Calculated properties

DFT (r2SCAN) run on CuMg2IrO6 (P1) finished: K0 = 153 GPa
PET-MAD-S 1.6 (machine-learned potential) run on Ta₂HfC₂Si (I4mm) finished: E_f = -0.43 eV atom⁻¹
hybrid DFT (HSE06) run on CaRhAl₄Si₂ (P4/mmm), at the lattice parameters of SrRhAl₄Si₂ finished: theoretical VBM–CBM gap = 0.00 eV
r2SCAN with HSE06 band edges run on Ti₃Pt₅/GaAs(001) stack (remark: this method failed its lab check) finished: electron Schottky barrier = 0.06 eV, hole Schottky barrier = 1.17 eV